Computed values

CsAl(CN2)2 (I-42d, #122) was studied in r2SCAN meta-GGA, where its unit cell volume (Z = 4) equals 699.2 Å³ and its volume per atom equals 21.85 Å³. HfZrMo2 (P4/mmm, #123) was studied in OFR2, where its volume of the conventional unit cell (4 atoms) equals 71.89 Å³. LiBe(SO4)F (Cc) was studied in r2SCAN meta-GGA, where its unit cell volume (Z = 4) equals 377.3 Å³. Within r2SCAN+rVV10, Y6SbP4 (Cmcm) is found to have a unit cell volume of 1086 Å³, a number of formula units Z of 4 and a volume per atom of 24.69 Å³. Sr3SnH2 (Cmcm, #63) was studied in HSE06 hybrid DFT, where its conventional cell volume (24 atoms) equals 651.5 Å³ and its volume per atom equals 27.15 Å³. Within DFT-LDA, Ti3Sb (Pm-3m, #221) is found to have a unit cell volume (Z = 1) of 67.50 Å³. Within r2SCAN meta-GGA, BaSc2Sn3 (I4/mmm, #139) is found to have a unit cell volume of 732.7 Å³ and a number of atoms in the cell of 24. In4GeS3 (I4/mmm) was studied in PET-OMat-S (machine-learned potential), where its unit cell volume (Z = 2) equals 365.4 Å³ and its volume per atom equals 22.84 Å³. In4Al2P3Sb3 (P3m1, #156) was studied in DFT (PBEsol), where its volume of the conventional unit cell equals 337.5 Å³ and its number of formula units Z equals 1. Within rSCAN, MoAs (P4/nmm) is found to have a volume of the conventional unit cell (Z = 2) of 62.44 Å³. Within DFT (PBE), GdTa3O2N4 (Amm2, #38) is found to have a cell volume V of 278.8 Å³ and a number of formula units Z of 2. NbS2Br2 (C2/m, #12) was studied in HSE06+D3, where its unit cell volume equals 459.0 Å³ and its number of atoms in the cell equals 20. HgCd2ZnSe4 (Pmn2_1, #31) was studied in r2SCAN+rVV10, where its unit cell volume equals 430.4 Å³ and its number of formula units Z equals 2. Na2LiCoH6 (Fm-3m, #225) was studied in HSE06 hybrid DFT, where its unit cell volume (40 atoms) equals 342.9 Å³ and its volume per atom equals 8.573 Å³. Ti2PdSb3 (P-4m2, #115) was studied in AM05, where its volume of the conventional unit cell equals 117.8 Å³, its number of atoms in the cell equals 6 and its volume per atom equals 19.64 Å³. In4AlN2As3 (R3m, #160) was studied in PET-OMAD-S (machine-learned potential), where its cell volume V (hexagonal axes, Z = 3) equals 646.1 Å³ and its volume per atom equals 21.54 Å³. Cs3LaBr6 (P2_1/c, #14) was studied in r2SCAN meta-GGA, where its volume of the conventional unit cell equals 928.2 Å³, its number of formula units Z equals 2 and its volume per atom equals 46.41 Å³. Within optB88-vdW, In2AlP2As (P3m1, #156) is found to have a unit cell volume (Z = 1) of 155.4 Å³. Sr5As3H (P63/mcm) was studied in r2SCAN+rVV10, where its unit cell volume (18 atoms) equals 487.3 Å³ and its volume per atom equals 27.07 Å³. Within r2SCAN+rVV10, MgBeTe2 (P3, #143) is found to have a cell volume (76 atoms) of 2103 Å³ and a volume per atom of 27.67 Å³. Within optB88-vdW, orthorhombic calcium chloride (Pnnm, #58) is found to have a unit cell volume (6 atoms) of 164.8 Å³. Within r2SCAN meta-GGA, SrY3Pt2As4 (R3m, #160) is found to have a unit cell volume (hexagonal axes, Z = 3) of 700.5 Å³ and a volume per atom of 23.35 Å³. Within PET-OMat-S (machine-learned potential), CoMoN2 (P6_3mc, #186) is found to have a cell volume (8 atoms) of 81.62 Å³. Within DFT (PBEsol), Cu7Ge (Immm, #71) is found to have a cell volume (16 atoms) of 187.7 Å³. Within PET-OMat-S (machine-learned potential), Hf5TiCr2N8 (I4/mmm, #139) is found to have a unit cell volume of 349.0 Å³ and a number of atoms in the cell of 32. GaAlP2 (P-4m2, #115) was studied in r2SCAN meta-GGA, where its conventional cell volume equals 81.68 Å³ and its number of atoms in the cell equals 4. Within HSE06 hybrid DFT, Cd3Zn2Te5 (Cm, #8) is found to have a unit cell volume of 653.5 Å³, a number of formula units Z of 2 and a volume per atom of 32.67 Å³. Na4Li3Ba8AgTe8F8 (P-42m, #111) was studied in r2SCAN+rVV10, where its unit cell volume equals 821.4 Å³ and its number of formula units Z equals 1. MgZn3O4 (Cm, #8) was studied in MACE-MPA-0 (machine-learned potential), where its cell volume equals 197.4 Å³ and its number of formula units Z equals 2. ScCr2W3 (Cm, #8) was studied in HSE06 hybrid DFT, where its volume of the conventional unit cell (Z = 2) equals 179.3 Å³ and its volume per atom equals 14.95 Å³. Within PW91, Ta (Im-3m) is found to have a volume of the unit cell of 36.63 Å³ and a number of atoms in the cell of 2. Ta2NbRh9 (P-3m1, #164) was studied in BEEF-vdW, where its unit cell volume equals 179.0 Å³ and its number of atoms in the cell equals 12.